Computed values

We ran r2SCAN+rVV10 on Nb2NiS5 in Cmcm and found that its quadrupole coupling size (Nb) is 21.2 MHz and its highest NQR line (Nb) is 3.26 MHz.